Simulation summary

Calculations on ordered AlSe$_{0.25}$S$_{0.75}$ in Cm, No. 8 with MGGAC yield a hole effective mass (harmonic mean over directions) of 0.652 mₑ.
With DFT-PBEsol, we obtain for ordered Hg$_{0.6}$Zn$_{0.4}$S in I$\bar{4}$m2, No. 119 (remark: doubtful: the gap is so narrow that the bands may be inverted) a hole effective mass (harmonic mean over directions) of 0.088 mₑ.
With r2SCAN+SOC, we obtain for AcAt$_{3}$ in P6$_{3}$/m, No. 176 a hole effective mass (harmonic mean over directions) of 0.410 mₑ.
Calculations on Ga$_{2}$In$_{3}$Sc$_{3}$N$_{8}$ in P2/m, No. 10 with rev-vdW-DF2 (remark: doubtful) yield a hole effective mass (harmonic mean over directions) of 0.481 mₑ.
Calculations on ScKTe2 in P-421m with DFT (LDA) yield a hole effective mass (harmonic mean over directions) of 0.604 mₑ.
With DFT (LDA), we obtain for Li$_{2}$Ba$_{2}$SbBi in P$\bar{6}$m2, No. 187 (+4.5% shear deformation between [0001] and [11$\bar{2}$0]) a hole effective mass (harmonic mean over directions) of 0.171 mₑ.
Calculations on CdAl4Sb4Se in R3m (+2.4% uniaxial strain along [11-20], other dimensions held) with DFT-r2SCAN yield a hole effective mass (harmonic mean over directions) of 0.217 mₑ, a strain energy of 4.907 meV atom⁻¹ and a uniaxial stress (+ tensile, − compressive) of 2.228 GPa.
Calculations on Na$_{2}$RbFrOBr$_{2}$ in I4mm, No. 107 with DFT-PBEsol (remark: doubtful) yield a hole effective mass (harmonic mean over directions) of 1.692 mₑ.
With DFT-r2SCAN, we obtain for Ti$_{4}$Sc$_{2}$O$_{11}$ in C2/m, No. 12 a hole effective mass (harmonic mean over directions) of 2.234 mₑ.
Calculations on Al$_{2}$AuAgS$_{4}$ in P3m1, No. 156 ((2,2) superlattice) with DFT-PBEsol (remark: doubtful) yield a hole effective mass (harmonic mean over directions) of 0.941 mₑ.
Calculations on Tl$_{2}$BaSe$_{2}$O$_{8}$ in R$\bar{3}$m, No. 166 (+5.4% shear deformation between [0001] and [11$\bar{2}$0]) with DFT-PBEsol (remark: doubtful) yield a hole effective mass (harmonic mean over directions) of 1.992 mₑ.
With DFT-PBEsol, we obtain for LiNbO3-type zinc metagermanate (at a pressure of 4.5 GPa) a hole effective mass (harmonic mean over directions) of 2.453 mₑ.